DFT results

HfCrTe4 [P2/m, no. 10] was studied in r2SCAN+rVV10, where its shear modulus equals 16.1 GPa, its Young's modulus equals 41.6 GPa, its Poisson ratio equals 0.29, its density equals 7.20 g/cm³, its hydrostatic bulk modulus equals 31.0 GPa and its universal anisotropy index equals 1.4.
CaAgK2Cl5 [Cmc2_1, no. 36] was studied in r2SCAN+rVV10, where its shear modulus equals 9.7 GPa, its Young's modulus equals 25.8 GPa, its Poisson ratio equals 0.33, its density equals 2.83 g/cm³, its hydrostatic bulk modulus equals 24.4 GPa and its universal anisotropy index equals 0.28.
Within r2SCAN meta-GGA, PtFeMo3N [P2_13, no. 198] is found to have a shear modulus of 111 GPa, a Young's modulus of 293 GPa, a Poisson ratio of 0.32, a density of 11.8 g/cm³, a hydrostatic bulk modulus of 279 GPa and a universal anisotropy index of 0.15.
Within r2SCAN meta-GGA, CoTeSe [P213] is found to have a shear modulus of 50.7 GPa, a Young's modulus of 124 GPa, a Poisson ratio of 0.22, a density of 7.62 g/cm³, a hydrostatic bulk modulus of 75.3 GPa and a universal anisotropy index of 0.00.
Within r2SCAN meta-GGA, tetragonal Mn2B [I4/mcm, no. 140] is found to have a shear modulus of 175 GPa and a Young's modulus of 414 GPa.
Ni3MgB4O10 [P1, no. 1] was studied in r2SCAN+U, where its shear modulus equals 63 GPa and its Young's modulus equals 166 GPa.
Within r2SCAN meta-GGA, SnNi4Lu [F-43m, no. 216] is found to have a shear modulus of 58.8 GPa, a Young's modulus of 157 GPa, a Poisson ratio of 0.33, a density of 10.6 g/cm³, a hydrostatic bulk modulus of 159 GPa and a universal anisotropy index of 0.22.
Tl2UO6 [P321] was studied in r2SCAN+rVV10, where its shear modulus equals 18 GPa and its Young's modulus equals 51 GPa.